{"formula": "Ba2 La1 O6 Sb1", "sg": "Fm-3m", "xc": "HSE06", "lowest q = 0 optical phonon frequency ν_opt (minus sign if imaginary) [cm⁻¹]": -114.3}